formula  symmetry  system  functional  remark  result
Cs3Pm3PuS8  R-3m  -  r2SCAN+rVV10  4f levels left out  convex hull distance ΔE_hull 16 meV/atom; theoretical density 4.62 g cm⁻³; M_tot (excl. 4f) 0.00 μB per formula unit
Ag₆ZnIn₃  #11  -  r²SCAN  -  plasma energy ħω_p 6.76 eV; root-mean-square Fermi velocity 11.2 ×10⁵ m/s; resistivity–mean free path product (ρλ) 12.4 ×10⁻¹⁶ Ω m²; lowest plasma frequency ω_p 6.40 eV; largest principal plasma frequency 7.25 eV; ρλ product along the best axis 11.0 ×10⁻¹⁶ Ω m²
SiS2-type BeCl₂  -  -  r2SCAN+rVV10  -  m_e*[001] 0.55 m₀; electron m* (∥ a) 0.63 m₀; electron m* (∥ b) 0.71 m₀
Na₃U₄O₁₂  #148  -  r2SCAN+U  -  largest spin magnetic moment in an atom-centered sphere 0.92 μ_B
B2 ErZn  #221  -  r²SCAN  -  maximum phonon frequency 147 cm^-1; ⟨ω_ph⟩ 101 cm^-1; Debye characteristic temperature from the first moment of the phonon spectrum 193 K; width of the largest phonon bandgap 0 cm^-1; ZPVE 18.7 meV/atom; specific heat at constant volume at 298 K 0.210 kJ/(kg K)
RhPSe  P213  interstitial H, in the growth that favours it most  r2SCAN with HSE06 band edges  -  formation energy (charge +1, Fermi level at VBM) 0.81 eV; formation energy (charge -1, Fermi level at VBM) 3.30 eV
YInV₂O₈  #119  -  r²SCAN  -  per-atom electron population of the occupied Y(4d) states 1.1; occupied Y 4d band center relative to the valence band maximum -2.59 eV; per-atom electron population of the occupied In(5s) states 0.5; occupied In 5s band center relative to the valence band maximum -5.25 eV; per-atom electron population of the occupied In(5p) states 0.6; occupied In 5p band center relative to the valence band maximum -3.59 eV
MnAlSi  #139  -  PET-OMat-S (machine-learned potential)  -  c44 10.29 GPa; VRH Poisson's ratio 0.359
TlCeF₆  #225  -  HSE06  -  calculated E_g (direct) 1.35 eV; calculated band gap in the presence of spin-orbit coupling 1.08 eV
BiSb₃Se₆  #11  (100) surface, film thickness 11.4 Å  PBEsol  -  surface electron affinity 4.53 eV
V₅Ni  #10  -  r²SCAN  -  lowest optical phonon frequency at Γ (imaginary shown as negative) 143.6 cm^-1
GdRuO₃  #62  -  r2SCAN shifted to the HSE06 gap  -  static refractive index n(0) 2.97; high-frequency dielectric constant 8.83; refractive index at 589 nm 3.50; long-wavelength refractive-index anisotropy 0.175; birefringence at 589 nm 0.485; threshold energy for direct absorption of 1 per micrometer 1.79 eV
Sr₂GaSiP  #11  substitutional La on the Sr site (La_Sr), 2e (0.23, 0.25, 0.96)  r2SCAN+rVV10 with HSE06 band edges  further charges may be stable  trap level E_t − E_v (0/1+) 0.43 eV; donor ionization energy (0/1+) 0.01 eV
Ca₃Ga₂P₄  #15  substitutional Mg on the Ga site (Mg_Ga)  HSE06  -  acceptor ionization energy (1-/0) 0.01 eV; trap depth E_c − E_t (1-/0) 1.67 eV
V₃O₃(PO₄)₂  #14  -  r2SCAN+U  -  E_f -2.44 eV per atom
La10Ge3As3  P31m  neutral La vacancy (next to 3 As, 3 Ge and 8 La), 48-atom cell  r²SCAN  -  density of electronic states g(E) within roughly 0.4 eV on either side of the Fermi level 0.899 states/eV per atom
BiHgO₂Cl  #11  -  r2SCAN+rVV10  -  E_exf per unit area 42.0 meV/Å²; E_exf (no vdW term) 23.2 meV/Å²
Fm-3m RbH(100) on P42/mnm TiO2(100)  -  -  r2SCAN+rVV10 with HSE06 band edges  -  valence band step from TiO₂ to RbH 2.56 eV; conduction band step from TiO₂ to RbH 3.08 eV
YZn₂Ga₂  #139  (100) surface, film thickness 12.1 Å  HSE06  -  vacuum work function 4.11 eV
tetragonal KHF₂  -  -  r²SCAN  -  CBM effective mass 0.58 m₀
Sn₃Cd₂S₅  #12  -  HSE06  -  calculated E_gap 0.68 eV
Bi₄F₁₅  #167  -  r²SCAN  -  magnetic polarization J 0.024 T; spin polarization ratio at the Fermi level 0.0 %
CrSbO2F6  P-1  -  r2SCAN+U+rVV10  -  stiffness coefficient c11 33.4 GPa; stiffness coefficient c12 14.6 GPa; stiffness coefficient c13 10.6 GPa; stiffness coefficient c22 53.6 GPa; stiffness coefficient c23 11.2 GPa; stiffness coefficient c33 53.8 GPa
a-InGaZnO4  -  Cr_In defect, site-averaged, EF at the VBM, referenced to bcc Cr and tetragonal In  r²SCAN  the same calculation in HSE06 failed its lab check; a learned potential made the glass  ΔE_f (charge state +3) -2.36 eV; ΔE_f (charge state +2) -2.56 eV; ΔE_f (charge state +1) -2.22 eV; ΔE_f (charge state 0) -0.95 eV
Ni₅Ir  #12  -  r²SCAN  -  calculated E_gap 0.00 eV
ordered Co₃Ge₀.₅Si₀.₅  #123  -  r²SCAN  -  magnetic polarization J 1.18 T; spin polarization ratio at the Fermi level -29 %
InB₃N₄  #8  -  HSE06  -  calculated lowest direct band-gap energy E_dir 1.489 eV
ScMg₂Au  #63  -  r²SCAN  -  ħω_p (intraband, unscreened) 4.01 eV; minimum unscreened plasma energy over polarizations 3.92 eV; lowest plasmon energy ħω_pl 11.21 eV; Q_LSP (−ε′/ε″) at 633 nm 0.80; solar absorptivity of the opaque material 33 %; VLT (10 nm film) 34 %
PtScTaO6  P42nm  -  r²SCAN  -  Ta NQCC (absolute value) 963 MHz; highest nuclear quadrupole resonance frequency of tantalum 185 MHz
NdAlO₃  #167  (123̄2) surface  r²SCAN  -  E_surf 1.67 J m⁻²
P63/mmc Mg(0001) on R-3m Ca2PI(0001)  -  -  r2SCAN+rVV10  -  minimum atom–atom distance between film and substrate 3.15 angstrom; interfacial dipole energy 0.435 eV
Cu7V6O19  P-1  -  r2SCAN+U  -  convex hull distance ΔE_hull 6 meV/atom; theoretical density 5.20 g cm⁻³